DFT results

Task: estimate the PBEsol result for Pd3Sn2Sb2 [Cm].
Answer: volume of the conventional unit cell 288.1 Å³ and number of atoms in the cell 14

Q: What does r2SCAN give for CaTaNbO6 [Cm]?
A: The cell volume V (18 atoms) is 247.8 Å³.

Task: estimate the PET-OMat-S+D3(BJ) (machine-learned potential) result for Cd5HgSe3Te3 [Cm].
Answer: unit-cell volume (Z = 2) 762.7 Å³

Task: estimate the r2SCAN result for Ga4NPAs2 [P-42m].
Answer: cell volume 150.6 Å³ and number of formula units Z 1

Q: What does r2SCAN give for Al2SiTe [I-42d]?
A: The volume of the unit cell (Z = 4) is 422.1 Å³ and the volume per atom is 26.38 Å³.

Task: estimate the GFN1-xTB (tight binding) result for GeSi2 [P-3m1].
Answer: volume of the unit cell (6 atoms) 136.7 Å³

Task: estimate the rev-vdW-DF2 result for V2SSe3 [Pmn2_1].
Answer: unit cell volume 230.2 Å³ and number of formula units Z 2

Q: What does r²SCAN-L give for NiAg2Sn2 [P-6m2]?
A: The unit cell volume is 97.46 Å³ and the number of atoms in the cell is 5.

Q: What does PBEsol give for TiSn3S4Te3Se [Cm]?
A: The conventional cell volume is 628.0 Å³ and the number of formula units Z is 2.

Q: What does r2SCAN give for WNiCu2 [Pmmn]?
A: The cell volume V (8 atoms) is 97.84 Å³.

Task: estimate the r²SCAN+rVV10 result for Sc4SnS2 [I4_1/amd].
Answer: volume of the conventional unit cell 590.5 Å³ and number of atoms in the cell 28

Q: What does r²SCAN+U give for Cu2MgMn4(PO4)6 [P1]?
A: The unit cell volume is 439.9 Å³ and the number of atoms in the cell is 37.

Q: What does r²SCAN+D4 give for Th2SiCl2 [P-3m1]?
A: The unit cell volume is 142.1 Å³ and the number of formula units Z is 1.

Q: What does r2SCAN give for InAl4P2Sb3 [Cm]?
A: The unit cell volume (20 atoms) is 527.5 Å³.

Q: What does PET-OMAD-S+D3(BJ) (machine-learned potential) give for CH2N4 [P1]?
A: The unit-cell volume is 71.05 Å³ and the number of atoms in the cell is 7.

Task: estimate the r2SCAN result for HgFeF6 [P-1].
Answer: volume of the unit cell 111.8 Å³, number of formula units Z 1 and volume per atom 13.97 Å³